compound, symmetry, theory, result
rhombohedral ZnSnPAs, R3m, HSE06, electron effective mass 0.07 m_0
orthorhombic La3ScTe6, Pnnm, r2SCAN+rVV10, formation energy -1.79 eV per atom
Zr2Pt2Bi, P4/mbm, r²SCAN, ρλ along the worst axis 18.1 ×10⁻¹⁶ Ω m²
orthorhombic YbPtO3, Cmcm, r²SCAN, DOS(E_F) 1.10 per eV per atom
orthorhombic Sn5S4Cl2, Pma2, HSE06, theoretical E_g 1.32 eV
monoclinic Li3CeTh2Se6, C2/m, r²SCAN, absolute local spin moment on Ce including SOC 1.08 μB
trigonal La3In2Al, P-3m1, r²SCAN, DOS(E_F) 0.35 per eV per atom
K3Np2O7, P-1, r2SCAN+U, largest on-site spin moment (sphere-integrated) 1.66 μB